First-principles data

Ca2TiVN4(201) surface in P4mm | r2SCAN meta-GGA | specific surface energy: 1.3 J m⁻²
Ta6O(01-1) surface in P-1 | r2SCAN meta-GGA | specific surface energy: 2.6 J m⁻²
zircon-type NbBO4(101) surface | r2SCAN meta-GGA | specific surface energy: 0.9 J m⁻²
NaRuBi2O6(001) surface in P21/c, 12.0 Å film | HSE06 hybrid DFT (remark: not the ground state) | specific surface energy: 0.6 J m⁻²
zirconium dodecaboride (ZrB12) in Fm-3m, (211) surface plane | r2SCAN meta-GGA | specific surface energy: 3.0 J m⁻²
X1-LSO(001) surface, O termination above a half layer of Lu2Si2O2, O, O and O | r2SCAN meta-GGA | specific surface energy: 1.1 J m⁻²
As2O5 in P41212, (100) surface, ending in O over O and As | r2SCAN meta-GGA | specific surface energy: 0.7 J m⁻²
Ba2OsIr3B4(001) surface in P-4m2 | r2SCAN meta-GGA | specific surface energy: 0.8 J m⁻²
C12H12CdN12(110) surface in P-1, H termination above H and N | r2SCAN+rVV10 | specific surface energy: 0.1 J m⁻²
CdSn4Te5(100) surface in I4/m, 14.8 Å film | PET-OMAD-S (machine-learned potential) | specific surface energy: 0.3 J m⁻²
CsNdTe2(10-11) surface in R-3m, a half layer of Cs termination above Te | r2SCAN+rVV10 | specific surface energy: 0.5 J m⁻²
Ga(NO2)(NO3)4(31-1) surface in C2 | r2SCAN+rVV10 (remark: may be polar) | specific surface energy: 0.3 J m⁻²
Nb35ReN18 in Cm, (201) surface | r2SCAN meta-GGA | specific surface energy: 2.8 J m⁻²
NbIBr2Cl(110) surface in C2/m | r2SCAN+rVV10 | specific surface energy: 0.2 J m⁻²
Cu2HgSiSSe3(010) surface in Cm, 12.0 Å film | DFT-LDA | specific surface energy: 0.7 J m⁻²
LiNb2O5 in P1, (120) surface | r2SCAN meta-GGA (remark: may be polar) | specific surface energy: 0.9 J m⁻²
Mg6IrTl2(11-20) surface in P-62m | r2SCAN meta-GGA | specific surface energy: 0.7 J m⁻²
Bi2Se(0001) surface in P-3m1 | r2SCAN+D4 | specific surface energy: 0.2 J m⁻²
TiV2N(101) surface in P4/nmm, TiV termination above N | r2SCAN meta-GGA | specific surface energy: 2.8 J m⁻²
Ca7NbSi2N9(101) surface in P21/m, N termination above Ca | r2SCAN meta-GGA | specific surface energy: 1.0 J m⁻²
TlAgS(001) surface in Pnma | r2SCAN meta-GGA | specific surface energy: 0.2 J m⁻²
ScTaN2(10-14) surface in R-3m | r2SCAN meta-GGA | specific surface energy: 1.5 J m⁻²
Tl5Te3(301) surface in I4/mcm | r2SCAN+rVV10 | specific surface energy: 0.4 J m⁻²
LaNi4Si(221) surface in Cmmm, no spin | r2SCAN meta-GGA | specific surface energy: 1.7 J m⁻²
Mn2FeTaO6 in R3, (0001) surface | r2SCAN+U | specific surface energy: 0.9 J m⁻²
LiPbI3 in R-3, (11-23) surface | r2SCAN meta-GGA | specific surface energy: 0.1 J m⁻²
magnesium thioaluminate (MgAl2S4) in I-4, (100) surface plane | r2SCAN meta-GGA | specific surface energy: 0.7 J m⁻²
KMoOCl5 in C2/m, (001) surface | r2SCAN+rVV10 | specific surface energy: 0.1 J m⁻²
Y2MgGe2(210) surface in P4/mbm | r2SCAN meta-GGA | specific surface energy: 1.4 J m⁻²
FeNiSn(011) surface in Cmcm | r2SCAN meta-GGA | specific surface energy: 1.4 J m⁻²
Ni2O(SO4) in I41/amd, (111) surface plane | r2SCAN+U (remark: may be polar) | specific surface energy: 1.0 J m⁻²
ZrTa2C2(0001) surface in R-3m | r2SCAN meta-GGA | specific surface energy: 3.0 J m⁻²